{"formula": "GaSiP", "sg": "R3m", "xc": "GGA-PBEsol", "cell volume V (hexagonal axes, 18 atoms) [Å³]": 360.9}
{"formula": "Ba3Ru2O9", "sg": "R-3c, no. 167", "xc": "r²SCAN", "cell volume V (hexagonal axes, Z = 6) [Å³]": 1206, "volume per atom [Å³]": 14.36}